Computed values

| formula | case | theory | formation energy with Fermi level in mid gap [eV] |
|---|---|---|---|
| hexagonal GaS | substitutional Se impurity at the S site, in the growth regime where the defect forms most readily | r2SCAN+rVV10 with HSE06 band edges | 0.04 |